{"compound": "MoTeSe/PtSe2 heterobilayer", "method": "r2SCAN+rVV10", "binding energy E_b [meV/Å^2]": 16.22, "interface spacing [angstrom]": 3.442, "interface dipole energy [eV]": -0.025}